DFT results

In6IrO12 (R-3, rhombohedral)
functional: r2SCAN
elastic stiffness constant C15: 9.7 GPa

gamma-InSe, ultrathin sheet, 1 layer
functional: r2SCAN+D4
surface ionization energy: 6.23 eV

SeO2 (Pmc2_1, orthorhombic), +3% uniaxial strain along [010]
functional: rVV10
remark: doubtful: it relaxed to a cell whose proportions differ from the given one's by over 8%
min. optical phonon freq. at Γ (imag. as negative): 28.92 cm-1

AgInTe2 (I-42d), Sn on In's site
functional: DD-RSH-CAM
E(0/+) - E_VBM: 1.02 eV
E_CBM - E(0/+): 0.24 eV

Bi2SiO5 (Cmc21)
functional: r2SCAN
V/N: 14.0 Å3/atom

SrCd2 (Imma, orthorhombic)
functional: r2SCAN
orbital-resolved DOS at EF for Sr 4d (eV⁻¹ per Sr atom): 0.86
orbital-resolved DOS at EF for Cd 4d (eV⁻¹ per Cd atom): 0.005

Ag3GeTe4 (I-42m, tetragonal)
functional: r2SCAN+rVV10
bulk modulus: 49 GPa

CsK2Sc(PO4)2 (P-3m1, trigonal)
functional: r2SCAN
formation energy from the elements: -2.79 eV per atom

Tl3CrSe3 (P2_1/m, monoclinic)
functional: r2SCAN+rVV10
hole effective mass along the a axis: 0.19 mₑ
hole effective mass along b: 0.31 mₑ
mh* (⊥ ab plane): 29 mₑ

CaMg6ZnO8 (P4/mmm, tetragonal), at 300 K
functional: r2SCAN
50% quantile of the κL-weighted phonon frequency distribution: 70 cm-1
90% quantile of the κL-weighted phonon frequency distribution: 322 cm-1

Y4CoSc3W4O24 (100) (Cc, monoclinic), no spin
functional: r2SCAN+rVV10
remark: may be polar
specific surface energy: 1.69 J/m²

TaRu3Ga2 (P4/mmm, tetragonal)
functional: r2SCAN
average QTAIM charge of Ta: 1.42 e
average QTAIM charge of Ru: -0.80 e
average QTAIM charge of Ga: 0.49 e